Calculated properties

Calculations on Ni3Pt4 in R3 (no spin) with DFT-r2SCAN yield a density of 16.98 g/cm³, a cohesive energy of 5.25 eV/atom and a states at Fermi level of 2.281 per eV per atom.

Calculations on Y6WO12 in R-3 with DFT-PBEsol yield a lowest optical phonon at the zone centre (negative if imaginary) of 110.3 cm⁻¹.

Calculations on InAl4Bi2Sb3 in R3m, no. 160 (wavelength: 940, thickness: 800, diameter: 10, bias: 2.8, gap: HSE06, bands: hse06) with a photodiode's simulation (drift-diffusion, with HSE06's gap and carriers and r²SCAN's spectrum) yield a photodiode bandwidth of 102.55 GHz, a quantum efficiency at 940 nm of 88 %, a bandwidth-efficiency product of 89.74 GHz and a saturation current density of 35364.2 A/cm².

With HSE06 + SOC, we obtain for electrons in CaAg2MgF6 in P21/c a Seebeck coefficient at 300 K (doping 1e+18 per cm³) of -410 μV/K, a Seebeck coefficient at 300 K (doping 1e+19 per cm³) of -219 μV/K and a Seebeck coefficient at 300 K (doping 1e+20 per cm³) of -71 μV/K.

With DFT-r2SCAN, we obtain for LaAsO4 in I41/a a volume of 13 Å³/atom.

With an optimally tuned hybrid (PBE-based), we obtain for SrZn2As2 in P-3m1, no. 164 a tuned share of exact exchange at short range of 25.0 % and a spread of the Wannier function that it's tuned on of 3.91 Å².

Calculations on Ge5F12 in P2_1/c, no. 14 with r²SCAN+rVV10 yield a mean Bader basin volume (Ge) of 15.0 Å³ and a mean Bader basin volume (F) of 13.9 Å³.

With DFT-r2SCAN, we obtain for HfRu2Zn in P4/mmm, no. 123 a unscreened plasma energy of free electrons of 5.30 eV, a least unscreened plasma energy over polarisations of 5.11 eV, a lowest plasmon of 14.48 eV, a sunlight absorbed by an opaque piece of 43 %, a daylight through a 10 nm film of 41 % and a width of hyperbolic range of 0.00 eV.

Calculations on ZnS0.125Se0.875/AlAs0.375P0.625 on Zn0.3125Mg0.6875S(110) with HSE06 + SOC (remark: this method failed a lab check: barrier for electrons) yield an electron barrier from the first layer into the second of -0.110 eV.

Calculations on Zn on S's site in Sr2ZnS3 in Pnma (site 4c at 0.01 0.25 0.4) with DFT-HSE06 yield a transition level above valence band (+2/+1) of 1.54 eV, a transition level below conduction band (+2/+1) of 1.84 eV, a transition level above valence band (+1/0) of 1.99 eV, a transition level below conduction band (+1/0) of 1.38 eV, a transition level above valence band (0/-1) of 2.84 eV and a transition level below conduction band (0/-1) of 0.54 eV.

With r²SCAN + SOC, we obtain for RhPd2Pt in P4/mmm, no. 123 a magnetic anisotropy constant of 4.29 MJ/m³, a magnetic anisotropy energy of 1.6 meV per magnetic atom, a magnetic anisotropy field of 24 T, a magnetic hardness parameter of 5.18, a bound on the energy product of 40 kJ/m³ and a spin magnetisation of 0.45 T.

With TASK, we obtain for neutral V_Ge (4-fold site) in HfGe4SiN8 in R3m, no. 160 (28-atom cell) (remark: doubtful) a calculated widest gap near the Fermi level of 1.083 eV.